First-principles data

Mo6Ga2KN9 (P-6) by r²SCAN (remark: the magnetic order is undecided) -> magnetization M 0.09 μ_B/atom
Be2CdSe3 (Fdd2), Cu dopant on a Cd site by r²SCAN, against HSE06's band edges -> EA − EV 1.34 eV, deepest defect transition level, from the nearer of the VBM and CBM 1.34 eV
InZn2AsO6 (C2/c), free holes by r²SCAN with spin–orbit coupling -> peak τ-scaled power factor σS²/τ at 300 K 18 ×10¹⁰ W/(m K² s), peak τ-scaled power factor σS²/τ at 600 K 25 ×10¹⁰ W/(m K² s), peak τ-scaled power factor σS²/τ at 900 K 26 ×10¹⁰ W/(m K² s)
CrH2P3O10·2H2O (P2/c) by r²SCAN+U+rVV10 shifted to the HSE06 gap -> refractive index (589 nm, 26° from c) 1.56, refractive index at 589 nm in a direction 32° from the a axis 1.60, refractive index nb at 589 nm 1.61
Pd3BaTe2 (C2/m) by r²SCAN -> interband contribution to ε2 at 0.5 eV 49, interband contribution to ε2 at 0.75 eV 22, interband contribution to ε2 at 1 eV 12, interband contribution to ε2 at 1.25 eV 6.6, interband contribution to ε2 at 1.5 eV 3.9, interband contribution to ε2 at 2 eV 5.5
Sb–Se glass (50 at.% Sb and 50 at.% Se) by r²SCAN with HSE06's shift (remark: a learned potential made the glass) -> index of refraction at 1550 nm 3.884
Sb2Se (C2/m) by r²SCAN+rVV10 -> plasma frequency 6.64 eV, rms electron group velocity at EF 12.1 ×10⁵ m/s, resistivity–mean free path product (ρλ) 13.8 ×10⁻¹⁶ Ω m², lowest Drude plasma frequency 6.01 eV, Drude plasma energy (maximum over directions) 7.35 eV, ρλ product along the best axis 11.3 ×10⁻¹⁶ Ω m²
GaAu2Ba (R-3m), at the lattice parameters of BaCu2Ga by r²SCAN -> intrinsic resistivity at 300 K 16.3 μΩ cm
VTlO3 (Pbcm) by r²SCAN shifted to the HSE06 gap -> threshold energy for direct absorption of 1 per micrometer 4.11 eV, computed offset of the absorption onset above the band gap 0.08 eV, threshold energy for direct absorption of 10 per micrometer 4.22 eV, α at 589 nm (direct transitions only) 0.00 per μm, ideal solar cell efficiency for a 0.5 μm thick absorber with direct absorption only 0.0 %
CuSbF6 (Fm-3m), Ti substituting for Sb, 1 in 4 by GGA-PBEsol -> substitution energy -5.54 eV
Sn2BaGe2 (I4/mmm) by HSE -> lowest ω_opt(Γ) (< 0 if imaginary) 59.19 cm⁻¹
Ni4Pt3PdCo (Fmm2) by PET-OMat-S (machine-learned potential) -> formation energy -0.03 eV/atom
Ge0.16Si0.19Se0.65 glass by r²SCAN with HSE06's shift (remark: a learned potential made the glass) -> index of refraction at 1550 nm 2.254
ZnSiP (C2/m), 300 K by r²SCAN -> median velocity of phonons carrying heat along the best-conducting direction 2.8 km s⁻¹, median relaxation time τ of the heat carriers in the direction of maximum thermal conductivity 8.0 ps
AlTl2NaBr6 (P-3m1) by r²SCAN+rVV10 -> magnitude of CQ(Br) 136 MHz, Br NQR frequency ν_NQR (highest line) 69.0 MHz
CaIrPt (Imma) by r²SCAN -> spectral reflectance R(λ) at 450 nm 64 %, spectral reflectance R(λ) at 550 nm 63 %, spectral reflectance R(λ) at 633 nm 69 %, spectral reflectance R(λ) at 650 nm 69 %
Al5Ir2Sr (Immm) by r²SCAN -> plasma frequency 4.66 eV, rms electron group velocity at EF 6.20 ×10⁵ m/s, resistivity–mean free path product (ρλ) 14.4 ×10⁻¹⁶ Ω m², lowest Drude plasma frequency 4.05 eV, Drude plasma energy (maximum over directions) 5.61 eV, ρλ product along the best axis 10.2 ×10⁻¹⁶ Ω m²
Fe7B3 (P6_3mc) by r²SCAN with spin–orbit coupling -> MAE density -1.65 MJ/m³, magnetocrystalline energy -0.14 meV per magnetic atom, spin magnetization 1.96 T
CuSnF6 (P-1) by r²SCAN and HSE06 -> maximum polar-mode LO frequency ωLO 656 cm⁻¹
Ba3MgGa (Cmcm) by r²SCAN+rVV10 -> nearest-neighbour bond length d(Ba–Ga) 3.53 angstrom, nearest-neighbour bond length d(Ba–Mg) 3.57 angstrom
Zr2BaLiF11 (I4/m) by r²SCAN -> distance to the convex hull 0.0 meV atom⁻¹, cohesive energy of the solid 5.66 eV/atom, calculated density 4.72 g/cm^3
film of largely disordered Ba3Y on amorphous HfSiO4, interfacial oxygen 2 nm⁻² by r²SCAN with HSE06 band edges (remark: a learned potential made the glass; doubtful) -> hole Schottky barrier 5.196 eV
Ni14MoTa (P4/mmm) by r²SCAN -> V/N 11.2 Å³ per atom
Pd4RuTi5 (P4/mmm) by r²SCAN -> magnetization M 0.09 μ_B/atom